r²SCAN predicts that Mg on Al's site next to Sc on Al's site in wurtzite AlN (P63mc) has a (0/-1) CTL above the VBM of 0.33 eV.
r2SCAN with HSE06 band edges predicts that Mg on the Ga site in Ga2 Se4 Zn1 (P-42m) (remark: further charges may be stable) has a (0/-1) CTL above the VBM of 0.49 eV and a (0/-1) CTL below the CBM of 1.68 eV.
DD-RSH-CAM gives Cl on the S site in Ba2 S4 Ti1 (Pnma) (Wyckoff position 4c at (0.02, 0.25, 0.91)) (remark: further charges may be stable) a (+1/0) CTL above the VBM of 2.14 eV.
r²SCAN gives a complex of Mg on the B site and Mg on the B site in h-BN (remark: Mg_B–Mg_B can rearrange into a lower defect) a (0/-2) CTL above the VBM of 2.46 eV.
HSE06 gives F on O's site in scheelite-type BaMoO4 (I41/a) a (+1/0) CTL above the VBM of 3.90 eV, a (+1/0) CTL below the CBM of 1.68 eV and a (0/-1) CTL above the VBM of 5.26 eV.
DD-RSH-CAM predicts that Ba on Au's site in K2Au2SnS4 (P-1) (site 2i at 0.47 0.28 0.18) has a (+1/-1) CTL above the VBM of 2.74 eV and a (+1/-1) CTL below the CBM of 0.73 eV.
r2SCAN+rVV10 with HSE06 band edges gives a Bi vacancy in Bi1 Sb3 Se6 (P2_1/m) (remark: further charges may be stable) a (+1/-3) CTL above the VBM of 0.07 eV and a (+1/-3) CTL below the CBM of 0.76 eV.
HSE06 predicts that Fe on the Al site in Al1 P3 Sr3 (Cmce) has a (+1/0) CTL above the VBM of 0.12 eV, a (+1/0) CTL below the CBM of 1.67 eV, a (0/-1) CTL above the VBM of 1.12 eV and a (0/-1) CTL below the CBM of 0.68 eV.
HSE06 gives La on the Hg site in Al1 Cu1 Hg2 Se4 (I-4) (Wyckoff position 2c at (0, 0.5, 0.25)) a (+1/0) CTL above the VBM of 0.87 eV and a (+1/0) CTL below the CBM of 0.00 eV.
r2SCAN with HSE06 band edges predicts that a Sb vacancy in Cu1 Ni1 S3 Sb1 (P2_12_12_1) has a (+1/-1) CTL above the VBM of 0.38 eV, a (+1/-1) CTL below the CBM of 1.04 eV, a (-1/-2) CTL above the VBM of 0.68 eV, a (-1/-2) CTL below the CBM of 0.74 eV, a (-2/-3) CTL above the VBM of 1.11 eV and a (-2/-3) CTL below the CBM of 0.31 eV.
HSE06 gives Si on N's site in Sc2(CN2)3 (R-3c) (remark: further charges may be stable) a (+3/+1) CTL above the VBM of 2.40 eV, a (+3/+1) CTL below the CBM of 2.27 eV, a (+1/0) CTL above the VBM of 2.81 eV, a (+1/0) CTL below the CBM of 1.86 eV, a (0/-1) CTL above the VBM of 3.07 eV and a (0/-1) CTL below the CBM of 1.60 eV.
HSE06 predicts that Zn vacancy in Ba2ZnO3 (C2/c) has a (+1/0) CTL above the VBM of 0.74 eV, a (+1/0) CTL below the CBM of 3.67 eV, a (0/-2) CTL above the VBM of 1.11 eV and a (0/-2) CTL below the CBM of 3.30 eV.
HSE06 gives interstitial N in amorphous MgAl2O4 (mean over sites) (remark: this method failed its lab check; a learned potential made the glass) a (-2/-3) CTL above the VBM of 3.12 eV, a (-2/-3) CTL below the CBM of 2.06 eV, a (+1/-1) CTL above the VBM of 2.35 eV, a (+1/-1) CTL below the CBM of 2.82 eV, a (0/-2) CTL above the VBM of 2.93 eV and a (0/-2) CTL below the CBM of 2.24 eV.
r2SCAN+rVV10 with HSE06 band edges gives F on the Te site in Bi2 Te3 (C2/m) (site multiplicity 4, Wyckoff letter i, coordinates 0.43, 0, 0.14) a (+1/0) CTL above the VBM of 0.54 eV and a (+1/0) CTL below the CBM of 0.00 eV.
r²SCAN predicts that a complex of Al on the Ga site and Zn on the Ga site in beta-Ga2O3 (C2/m) has a (+1/0) CTL above the VBM of -0.01 eV and a (0/-1) CTL above the VBM of 0.40 eV.
DD-RSH-CAM predicts that Nd on the Pd site in O5 Pd1 Sr2 Zn1 (Cmc2_1) (remark: further charges may be stable; 4f levels left out) has a (0/-1) CTL above the VBM of 0.81 eV and a (0/-1) CTL below the CBM of 2.14 eV.